## perovskite MnTiO<sub>3</sub>
r2SCAN results
remark: not the ground state
unit-cell volume (20 atoms): 205.8 Å³

## monoclinic ordered Sn<sub>0.5</sub>Si<sub>0.5</sub>O<sub>2</sub> [P2<sub>1</sub>]
PBEsol results
cell volume V (12 atoms): 176.3 Å³
volume per atom: 14.69 Å³

## tetragonal Ti<sub>3</sub>MoCu<sub>2</sub> [P4/mmm]
SG4 results
unit cell volume (Z = 1): 87.32 Å³

## tetragonal CuGaAlO<sub>4</sub> [P4<sub>1</sub>22]
r2SCAN results
volume of the unit cell (Z = 4): 273.0 Å³

## orthorhombic NaZnGa [Imma]
r2SCAN results
volume of the unit cell (12 atoms): 224.9 Å³

## cubic ordered Ti<sub>3</sub>Te<sub>0.5</sub>Se<sub>0.5</sub> [Pm-3]
optB88-vdW results
unit cell volume (8 atoms): 135.8 Å³

## Bi2OS2 [Cmc21]
PET-OMat-S (machine-learned potential) results
volume of the unit cell (Z = 4): 460.1 Å³

## orthorhombic NbWMo [Fmm2]
PET-OMat-S (machine-learned potential) results
unit-cell volume: 199.9 Å³
number of atoms in the cell: 12

## monoclinic Ga<sub>2</sub>Ge<sub>2</sub>O<sub>7</sub> [P2<sub>1</sub>/c]
r2SCAN results
unit cell volume (Z = 2): 262.6 Å³

## triclinic Sr<sub>2</sub>In<sub>2</sub>Si<sub>2</sub>PN<sub>5</sub> [P1]
PBEsol results
cell volume V: 189.0 Å³
number of formula units Z: 1

## NbCu2 [P6/mmm]
WC results
unit-cell volume (Z = 1): 39.90 Å³
volume per atom: 13.30 Å³

## rhombohedral AlH<sub>3</sub> [R-3c]
AM05 results
unit-cell volume (hexagonal axes, 24 atoms): 196.1 Å³

## cubic ZrTiMoPd [F-43m]
EAM (force field) results
cell volume: 288.9 Å³
number of formula units Z: 4
volume per atom: 18.06 Å³

## tetragonal GeZnO<sub>2</sub> [P4/nmm]
rev-vdW-DF2 results
cell volume (8 atoms): 120.0 Å³

## trigonal Mg<sub>2</sub>Al<sub>2</sub>S<sub>2</sub>Se<sub>3</sub> [P-3m1]
rVV10 results
unit-cell volume: 204.1 Å³
number of formula units Z: 1
volume per atom: 22.67 Å³

## V5C4N [R-3m]
HSE06 results
cell volume (hexagonal axes): 258.6 Å³
number of atoms in the cell: 30
volume per atom: 8.620 Å³

## orthorhombic Al<sub>5</sub>N<sub>2</sub>Sb<sub>3</sub> [Imm2]
PET-OMat-S (machine-learned potential) results
cell volume (Z = 2): 399.1 Å³

## hexagonal Er<sub>3</sub>Ni<sub>7</sub>B<sub>2</sub> [P6<sub>3</sub>/mmc]
r2SCAN results
unit cell volume (Z = 2): 306.2 Å³

## Co4GaGeAs2 [Pm]
r2SCAN+rVV10 results
cell volume (8 atoms): 103.2 Å³

## orthorhombic CsCrVF<sub>5</sub> [Imma]
r2SCAN+U results
unit cell volume: 524.2 Å³
number of atoms in the cell: 32

## Y3CoTe [P21/m]
HSE06 results
volume of the unit cell: 259.0 Å³
number of atoms in the cell: 10

## tetragonal AgCuAl<sub>2</sub>Se<sub>4</sub> [I-42m]
PET-OMAD-S (machine-learned potential) results
unit-cell volume: 362.0 Å³
number of formula units Z: 2
volume per atom: 22.63 Å³

## cubic PtHg<sub>2</sub> [Fm-3m]
LDA results
cell volume V: 252.7 Å³
number of formula units Z: 4

## Mn3Fe2Ni5 [P4/mmm]
SevenNet-0 (machine-learned potential) results
volume of the unit cell: 119.6 Å³
number of formula units Z: 1